First-principles data

Calculations on p-type carriers in AgAuTeSe3 (P2_1/m) with r2SCAN + SOC (remark: The undoped crystal's own electrons and holes change the coefficient by 10 μV/K or more up to 10¹⁹ per cm³ at 300 K, up to 10²⁰ at 600 K and up to 10²⁰ at 900 K, and the second set's often at heavier doping and lower temperature too. Those values hang on the overlap, and on giving electrons and holes the same relaxation time. r2SCAN can close a real gap. HSE06 gives these bands a gap of 0.28 eV) yield a maximum power factor per unit relaxation time (PF/τ) for Seebeck magnitudes ≥ 100 μV/K at 300 K of 4.1 ×10¹⁰ W/(m K² s), a maximum power factor per unit relaxation time (PF/τ) for Seebeck magnitudes ≥ 100 μV/K at 600 K of 13 ×10¹⁰ W/(m K² s) and a maximum power factor per unit relaxation time (PF/τ) for Seebeck magnitudes ≥ 100 μV/K at 900 K of 25 ×10¹⁰ W/(m K² s).

Calculations on the vacancy–tantalum complex (Va_W–Ta_W) in 2H-WSe2 with DFT-HSE06 (remark: shallow levels aren't counted) yield a highest stable charge state of 0 e.

With r2SCAN+rVV10, we obtain for BaLuYSn2Se (Pmmn) a bulk elastic modulus of 60 GPa.

When CuSO4 (Pnma) is measured, the formation enthalpy is -769.9 kJ/mol, or -1.33 eV/atom (orthorhombic, 298 K). With B3LYP, we obtain for chalcocyanite (CuSO4) an enthalpy of formation of -1.16 eV per atom.

With DFT-r2SCAN, we obtain for PaCu5 (F-43m) an energy spacing of the two uppermost valence bands of 0.59 eV.

Calculations on the (100) surface plane of LuAu3 (Pmmn) (7.4 Å thick layer) with DFT-r2SCAN yield a WF of 4.18 eV.

Calculations on RhGaS (Pmn2_1) ([010] axis strained uniaxially by -1%) with DFT-PBEsol yield a strain energy of 0.890 meV/atom and a uniaxial stress (+ tensile, − compressive) of -1.810 GPa.

Calculations on PuClF (P-6m2) with DFT-r2SCAN yield a calculated direct band gap of 0.73 eV and a calculated fundamental gap including spin–orbit effects of 0.41 eV.

With r2SCAN+rVV10, we obtain for C4H10Hg2O6P2 (P2_1/c) a Hg 5d orbital occupancy per atom of 9.9, a normalized first moment of the occupied Hg 5d projected density of states about the VBM of -4.69 eV, a H 1s orbital occupancy per atom of 0.7, a normalized first moment of the occupied H 1s projected density of states about the VBM of -5.09 eV, a C 2p orbital occupancy per atom of 3.2 and a normalized first moment of the occupied C 2p projected density of states about the VBM of -4.24 eV.

Calculations on Sr4AgCu3 (Pmm2) ([100] axis strained uniaxially by +1%) with DFT-r2SCAN yield a d_max from Cu to its first coordination shell of 2.667 Å and an average transverse strain of -0.354 %.

Calculations on CuMg30NbO32 (P4/mmm) with r2SCAN shifted to the HSE06 gap yield a calculated offset of the absorption onset above the band gap of 2.13 eV, an E_onset (direct absorption, α = 10/μm) of 3.96 eV, a direct optical absorption coefficient α at λ = 589 nm of 0.00 per μm and an ideal solar cell efficiency for a 0.5 μm thick absorber with direct absorption only of 0.7 %.

With DFT-r2SCAN, we obtain for HfNiGa2 (I4mm) a shear modulus G of 82.9 GPa, a Young modulus of 210 GPa, a Poisson's ratio of 0.27, a density ρ of 10.5 g/cc, a bulk modulus −V(∂P/∂V) of 150 GPa and a universal anisotropy factor A_U of 0.19.

Calculations on MnOSe (Pnma) with r2SCAN+rVV10 yield an average electron effective mass of 0.92 m0.

With DFT-r2SCAN, we obtain for GaNb2S4 (Imm2) a N(E_F) of 0.38 per eV per atom.

Calculations on ordered YPd2Sn0.5Ge1.5 (P-4m2) with DFT-r2SCAN yield a bulk elastic modulus of 118 GPa.

Calculations on Nb6MnAs2 (P-62m) with DFT-r2SCAN yield a bulk elastic modulus of 182 GPa.

Calculations on Cu2BeGeTe4 (I-4) with HSE06+D3 yield an average volume per atom of 24.4 Å^3/atom.

With r2SCAN+rVV10 with HSE06 band edges, we obtain for Mn3Ga (001) deposited on ZnTe (100) (remark: this method failed a lab check: a barrier's change between two metals on one substrate) an n-SBH of 1.59 eV and a p-SBH of 0.44 eV.

With DFT-r2SCAN, we obtain for Nb2SnC MAX phase (P6_3/mmc) a compressive thermal stress along a per unit temperature rise in a fixed cell at 300 K of 3.5 MPa/K, a thermal pressure slope ∂P_th/∂T along b at 300 K of 3.5 MPa/K and a compressive thermal stress along c per unit temperature rise in a fixed cell at 300 K of 4.6 MPa/K.

Calculations on the (110) surface of LuBiO4 (C2/c) (ending in O over Bi) with DFT-r2SCAN yield a WF of 5.25 eV.

Calculations on Fm-3m Ir(110) on F-43m InSb(110) with r2SCAN+rVV10 with HSE06 band edges (remark: this method failed a lab check: a barrier's change between two metals on one substrate) yield an n-SBH of -0.26 eV and a p-SBH of 0.35 eV.

Calculations on holes in Cu2MgSiSe2S2 (C2) with r2SCAN + SOC yield a thermopower at 600 K for a doping level of 1e+18 cm⁻³ of 732 μV K⁻¹, a thermopower at 600 K for a doping level of 1e+19 cm⁻³ of 534 μV K⁻¹, a thermopower at 600 K for a doping level of 1e+20 cm⁻³ of 341 μV K⁻¹ and a thermopower at 600 K for a doping level of 1e+21 cm⁻³ of 176 μV K⁻¹.

With DFT-r2SCAN, we obtain for MgAl5 (Amm2) an abs. cross section per particle volume (small sphere in water, 400–700 nm) of 2.3 μm²/μm³ and an abs. cross section per particle volume (small sphere in water, 700–1350 nm) of 0.64 μm²/μm³.

With r2SCAN+rVV10, we obtain for YNi2 (100) grown on Na2HgO2 (001) a minimum atom–atom distance between film and substrate of 2.02 Å and an interfacial dipole shift of 0.92 eV.